First-principles data

isotropic Eliashberg theory in r²SCAN predicts that hexagonal CInNY3 (P63mc, No. 186) (spin-orbit: if heavy) has an isotropic Migdal–Eliashberg critical temperature of 0.2 K.
isotropic Eliashberg theory in r²SCAN gives Sc4Zr3NbN8 (I4/mmm) an isotropic Migdal–Eliashberg critical temperature of 3.1 K.
isotropic Eliashberg theory in r²SCAN gives monoclinic S2SbSc3 (C2/c, No. 15) an isotropic Migdal–Eliashberg critical temperature of 1.8 K.
isotropic Eliashberg theory in r²SCAN predicts that orthorhombic CaRhIn4 intermetallic (Pmma, No. 51) has an isotropic Migdal–Eliashberg critical temperature of 0.0 K.